DFT (r2SCAN) run on KPb2Ta3O10 (P4/mmm) finished: volumetric mass density = 8.12 g cm⁻³, signed distance to the hull of all other phases (positive above) = 60 meV atom⁻¹, cohesive energy of the solid = 6.27 eV/atom
DFT (r2SCAN) run on Ga7 Pt6 Sc4 (Im-3m) finished: volumetric mass density = 10.71 g cm⁻³, signed distance to the hull of all other phases (positive above) = 217 meV atom⁻¹, cohesive energy of the solid = 4.94 eV/atom, DOS at the Fermi level = 0.72 per eV per atom
DFT (r2SCAN) run on Ac1 B1 O3 (P21/m) finished: volumetric mass density = 6.78 g cm⁻³, signed distance to the hull of all other phases (positive above) = 16 meV atom⁻¹, cohesive energy of the solid = 7.00 eV/atom
DFT (PBE) run on C3 Gd8 S6 (P-31m) finished: volumetric mass density = 6.72 g cm⁻³, signed distance to the hull of all other phases (positive above) = 100 meV atom⁻¹, cohesive energy of the solid = 5.67 eV/atom
DFT (r2SCAN) run on Au2S (aurous sulfide) (Pn-3m), (001)-plane biaxial strain: +1% finished: volumetric mass density = 9.620 g cm⁻³, average nearest-neighbour interatomic distance = 2.286 Å, minimum first-shell coordination distance d_min of Au = 2.286 Å, longest center-to-vertex distance in the Au coordination polyhedron = 2.286 Å, strain perpendicular to the (001) plane = -1.831 %; vs expt.: unstrained Au2S (cubic, Pn-3m): density 11 g/cm³ (298 K)
DFT (r2SCAN) run on H2 Li1 Pd1 (R-3m) finished: volumetric mass density = 5.68 g cm⁻³, cohesive energy of the solid = 2.86 eV/atom, DOS at the Fermi level = 0.144 per eV per atom
r2SCAN+U run on Nd4 Ni4 O11 (P-1) finished: volumetric mass density = 7.39 g cm⁻³, signed distance to the hull of all other phases (positive above) = 47 meV atom⁻¹, DOS at the Fermi level = 0.01 per eV per atom
r2SCAN+U run on F5 Ni1 Rb2 (P4/mmm) finished: volumetric mass density = 3.75 g cm⁻³, signed distance to the hull of all other phases (positive above) = -9 meV atom⁻¹